Calculated properties

Crystal  Symmetry  Case  Functional  Defect formation energy E<sub>form</sub> of a closely spaced antisite pair [eV]
chalcopyrite Ga2AsP  I-42d  As and Ga on each other's sites, charge: 0  r²SCAN  2.84
L12 TiPt<sub>3</sub>  Pm-3m, #221  Pt–Ti antisite pair, charge: 0  r²SCAN  1.75